Calculated properties

## ordered Na0.75Rb0.25F (Cmmm)
DFT-PBE results
volume of the unit cell (16 atoms): 251.5 Å³

## Al3 Si1 Sr4 (Pmm2)
DFT-r2SCAN results
unit cell volume: 257.1 Å³
number of formula units Z: 1

## Bi1 Cs1 Na2 (Fm-3m)
SOGGA results
unit cell volume (Z = 4): 531.1 Å³

## α-cristobalite silica (P4_12_12)
PET-MAD-S 1.6 (machine-learned potential) results
cell volume V: 172.4 Å³
number of formula units Z: 4
volume per atom: 14.36 Å³

## wurtzite CdSe (P63mc)
LAK results
volume of the conventional unit cell: 121.9 Å³
number of atoms in the cell: 4

## Mg1 S3 Se1 Zn3 (Amm2)
MACE-MPA-0+D3(BJ) (machine-learned potential) results
volume of the unit cell: 336.2 Å³
number of formula units Z: 2

## Ba2FeTaO6 (P4/mmm)
DFT-r2SCAN results
remark: not the ground state
cell volume V (10 atoms): 134.8 Å³

## Br3 Cs1 Tc1 (Pm-3m)
r²SCAN+rVV10 results
cell volume (5 atoms): 163.6 Å³
volume per atom: 32.72 Å³

## 4H-BaGeO3 (P63/mmc)
DFT-r2SCAN results
cell volume (Z = 4): 255.8 Å³

## Ag3 C6 Li1 Na2 (R32)
BEEF-vdW results
unit-cell volume (hexagonal axes, 36 atoms): 750.8 Å³
volume per atom: 20.86 Å³

## AgVMoTeO8 (C2)
DFT-r2SCAN results
unit-cell volume (24 atoms): 324.0 Å³

## CdCl2-type CdBr2 (R-3m)
r²SCAN+D3(BJ) results
cell volume (hexagonal axes): 261.1 Å³
number of formula units Z: 3

## Nd3 O12 Sr1 Ti4 (Pm)
DFT-r2SCAN results
cell volume V (20 atoms): 241.2 Å³

## NbMoCN (R3m)
r²SCAN+rVV10 results
unit-cell volume (hexagonal axes, 12 atoms): 129.3 Å³

## Cl12 K4 Ru3 (R-3m)
r²SCAN+rVV10 results
unit cell volume (hexagonal axes, 57 atoms): 1378 Å³

## Al3 Pt3 Sn4 (Im-3m)
DFT-PBE results
unit cell volume (Z = 4): 819.2 Å³

## F6 K1 Mo1 (Immm)
r²SCAN+U results
unit-cell volume (16 atoms): 372.2 Å³

## V2CP MAX phase (P6_3/mmc)
PET-OMat-S (machine-learned potential) results
unit-cell volume (Z = 2): 89.31 Å³
volume per atom: 11.16 Å³

## In1 N1 Ta1 (Cmc2_1)
DFT-r2SCAN results
cell volume (Z = 48): 2324 Å³
volume per atom: 16.14 Å³

## C4 Ir1 Zr6 (Cmcm)
DFT-r2SCAN results
unit cell volume: 665.3 Å³
number of formula units Z: 4

## Be2 F6 Mn1 (I-42m)
r²SCAN+U results
unit cell volume: 771.1 Å³
number of atoms in the cell: 36
volume per atom: 21.42 Å³

## cubic silicon pyrophosphate (Pa-3)
PBE+D3 results
unit cell volume (Z = 4): 455.2 Å³

## KNa2As (Fm-3m)
DFT-PBEsol results
unit cell volume: 392.8 Å³
number of formula units Z: 4

## Au2ZrOSe4 (P1)
r²SCAN+rVV10 results
unit cell volume: 1535 Å³
number of atoms in the cell: 64